* amorphous Co66B22Ta12: DFT (r2SCAN) (remark: a learned potential made the glass; this method failed its lab check) vibrational thermal conductivity at 300 K 0.70 W/(m K)
* Co-Fe-Y glass (40 at.% Fe and 20 at.% Y, balance Co): DFT (r2SCAN) (remark: a learned potential made the glass; this method failed its lab check) vibrational thermal conductivity at 300 K 0.64 W/(m K)